1. ScZr2Ni4Ge4 (Immm): DFT (r2SCAN) field gradient Vzz (Sc) 0.38 ×10²¹ V/m², field gradient's asymmetry (Sc) 0.95, quadrupole coupling size (Sc) 2.04 MHz, highest NQR line (Sc) 0.395 MHz, field gradient Vzz (Zr) -4.49 ×10²¹ V/m², field gradient's asymmetry (Zr) 0.77
2. FrTe3Se (P-1): r²SCAN+rVV10 field gradient Vzz (Fr) -9.46 ×10²¹ V/m², field gradient's asymmetry (Fr) 0.73, field gradient Vzz (Se) 51.5 ×10²¹ V/m², field gradient's asymmetry (Se) 0.57
3. molybdenum trioxide (MoO3) (P4/nmm): DFT (r2SCAN) field gradient Vzz (Mo) 14.1 ×10²¹ V/m², field gradient's asymmetry (Mo) 0.00, quadrupole coupling size (Mo) 7.52 MHz, highest NQR line (Mo) 2.26 MHz
4. Sn6AsTe3S2 (C2/m): r²SCAN+rVV10 field gradient Vzz (As) -4.67 ×10²¹ V/m², field gradient's asymmetry (As) 0.32, quadrupole coupling size (As) 35.1 MHz, highest NQR line (As) 17.9 MHz, field gradient Vzz (S) -2.01 ×10²¹ V/m², field gradient's asymmetry (S) 0.24
5. UCa2Rb2O6 (C2/m): DFT (r2SCAN) field gradient Vzz (Rb) -9.07 ×10²¹ V/m², field gradient's asymmetry (Rb) 0.29, quadrupole coupling size (Rb) 29.3 MHz, highest NQR line (Rb) 14.8 MHz, field gradient Vzz (Ca) 3.44 ×10²¹ V/m², field gradient's asymmetry (Ca) 0.10
6. BiSbSeBr (R-3m): r²SCAN+rVV10 field gradient Vzz (Bi) 1.97 ×10²¹ V/m², field gradient's asymmetry (Bi) 0.00, quadrupole coupling size (Bi) 20.1 MHz, highest NQR line (Bi) 3.34 MHz, field gradient Vzz (Sb) -11.6 ×10²¹ V/m², field gradient's asymmetry (Sb) 0.00
7. V4SrK2O12 (P4/nbm): DFT (r2SCAN) field gradient Vzz (K) 1.33 ×10²¹ V/m², field gradient's asymmetry (K) 0.18, quadrupole coupling size (K) 1.95 MHz, highest NQR line (K) 0.978 MHz, field gradient Vzz (Sr) 1.07 ×10²¹ V/m², field gradient's asymmetry (Sr) 0.00
8. Zn8RhY3 (R3m): DFT (r2SCAN) field gradient Vzz (Rh) 2.02 ×10²¹ V/m², field gradient's asymmetry (Rh) 0.00
9. IrLa3Ca (P21): DFT (r2SCAN) field gradient Vzz (Ca) -2.07 ×10²¹ V/m², quadrupole coupling size (Ca) 2.04 MHz, highest NQR line (Ca) 0.436 MHz
10. AgGeTeS (Cm): r²SCAN+rVV10 field gradient Vzz (Te) 38.7 ×10²¹ V/m², field gradient's asymmetry (Te) 0.88, field gradient Vzz (S) 9.75 ×10²¹ V/m², field gradient's asymmetry (S) 0.31, quadrupole coupling size (S) 16.4 MHz, highest NQR line (S) 8.32 MHz
11. InNpO6H2 (P-1): DFT (r2SCAN) field gradient Vzz (In) -14.4 ×10²¹ V/m², field gradient's asymmetry (In) 0.37, quadrupole coupling size (In) 268 MHz, highest NQR line (In) 44.2 MHz, field gradient Vzz (Np) -61.0 ×10²¹ V/m², field gradient's asymmetry (Np) 0.37
12. bismuth phosphide (BiP) (C2/m): r²SCAN+rVV10 field gradient Vzz (Bi) -24.3 ×10²¹ V/m², field gradient's asymmetry (Bi) 0.98, quadrupole coupling size (Bi) 248 MHz, highest NQR line (Bi) 37.9 MHz, field gradient Vzz (P) -5.50 ×10²¹ V/m², field gradient's asymmetry (P) 0.34
13. TlV2Cl6 (C2/m): r²SCAN+U+rVV10 field gradient Vzz (Tl) -6.26 ×10²¹ V/m², field gradient's asymmetry (Tl) 0.19, field gradient Vzz (V) 3.31 ×10²¹ V/m², field gradient's asymmetry (V) 0.06, quadrupole coupling size (V) 4.16 MHz, highest NQR line (V) 0.892 MHz
14. Ti5NbCo4 (P4/mmm): DFT (r2SCAN) field gradient Vzz (Nb) -1.63 ×10²¹ V/m², field gradient's asymmetry (Nb) 0.00, quadrupole coupling size (Nb) 12.6 MHz, highest NQR line (Nb) 2.10 MHz
15. Rh3SrGe2 (Imma): DFT (r2SCAN) field gradient Vzz (Sr) 5.76 ×10²¹ V/m², field gradient's asymmetry (Sr) 0.12, quadrupole coupling size (Sr) 42.5 MHz, highest NQR line (Sr) 7.07 MHz, field gradient Vzz (Ge) -8.47 ×10²¹ V/m², field gradient's asymmetry (Ge) 0.61
16. In3AsP2 (Cc): r²SCAN+rVV10 field gradient Vzz (As) -0.47 ×10²¹ V/m², field gradient's asymmetry (As) 0.51, quadrupole coupling size (As) 3.54 MHz, highest NQR line (As) 1.85 MHz
17. LiPaAsN (P4/nmm): DFT (r2SCAN) field gradient Vzz (Li) -0.058 ×10²¹ V/m², field gradient's asymmetry (Li) 0.00, quadrupole coupling size (Li) 0.057 MHz, highest NQR line (Li) 0.028 MHz, field gradient Vzz (As) 0.23 ×10²¹ V/m², field gradient's asymmetry (As) 0.00
18. CeCoAl (C2/m): DFT (r2SCAN) field gradient Vzz (Co) 17.4 ×10²¹ V/m², field gradient's asymmetry (Co) 0.05, quadrupole coupling size (Co) 177 MHz, highest NQR line (Co) 37.9 MHz, field gradient Vzz (Al) 2.01 ×10²¹ V/m², field gradient's asymmetry (Al) 0.82
19. Au4CuPd7 (P-1): DFT (r2SCAN) field gradient Vzz (Cu) -0.55 ×10²¹ V/m², field gradient's asymmetry (Cu) 0.52, quadrupole coupling size (Cu) 2.94 MHz, highest NQR line (Cu) 1.54 MHz
20. Zr3MnGa3 (C2/m): DFT (r2SCAN) field gradient Vzz (Mn) -2.39 ×10²¹ V/m², field gradient's asymmetry (Mn) 0.37, quadrupole coupling size (Mn) 19.1 MHz, highest NQR line (Mn) 5.58 MHz
21. In2Ni9Ti (P4/mmm): DFT (r2SCAN) field gradient Vzz (Ti) 0.46 ×10²¹ V/m², field gradient's asymmetry (Ti) 0.00, quadrupole coupling size (Ti) 2.73 MHz, highest NQR line (Ti) 0.585 MHz, field gradient Vzz (In) 0.24 ×10²¹ V/m², field gradient's asymmetry (In) 0.00
22. BiGeTe3 (P-31m): r²SCAN+rVV10 field gradient Vzz (Bi) 7.87 ×10²¹ V/m², field gradient's asymmetry (Bi) 0.00, quadrupole coupling size (Bi) 80.3 MHz, highest NQR line (Bi) 13.4 MHz, field gradient Vzz (Ge) -4.38 ×10²¹ V/m², field gradient's asymmetry (Ge) 0.00
23. La2Sc3Rh2 (C2/m): DFT (r2SCAN) field gradient Vzz (La) -12.2 ×10²¹ V/m², field gradient's asymmetry (La) 0.25, quadrupole coupling size (La) 60.8 MHz, highest NQR line (La) 12.9 MHz, field gradient Vzz (Rh) 6.76 ×10²¹ V/m², field gradient's asymmetry (Rh) 0.57
24. Zn3AuCa2Ge4 (P-4m2): DFT (r2SCAN) field gradient Vzz (Ca) 0.64 ×10²¹ V/m², field gradient's asymmetry (Ca) 0.18, quadrupole coupling size (Ca) 0.632 MHz, highest NQR line (Ca) 0.135 MHz